At the r2SCAN with HSE06's shift level, melt-quenched amorphous As0.1Te0.78Se0.12 (remark: a learned potential made the glass) shows a RI at 1550 nm of 4.607.
According to r2SCAN with HSE06's shift, melt-quenched amorphous Ge0.28Te0.17Se0.55 (remark: a learned potential made the glass) has a RI at 1550 nm of 2.739.
At the r2SCAN with HSE06's shift level, melt-quenched amorphous Ge0.09Se0.83S0.08 (remark: a learned potential made the glass) shows a RI at 1550 nm of 2.473.
At the r2SCAN with HSE06's shift level, melt-quenched amorphous Ge0.31Sb0.23Te0.3Se0.16 (remark: a learned potential made the glass) shows a RI at 1550 nm of 4.782.
At the r2SCAN with HSE06's shift level, melt-quenched amorphous P0.13Te0.65Se0.22 (remark: a learned potential made the glass) shows a RI at 1550 nm of 4.397.